Calculated properties

r2SCAN+rVV10 gives TaSe (P1) an average volume per atom of 20.5 Å³ per atom.